At the r2SCAN+DMFT at 600 K with J = 0.2 eV and a fixed double counting level, cubic FeNi₇ (Fm3̄m, no. 225) (j: 0.2, double counting: fixed, bands: r2scan, kelvin: 600) (remark: with mostly assumed scattering) shows an electronic thermal conductivity κe in the paramagnetic state at 600 K from DMFT of 49.1 W m-1 K-1.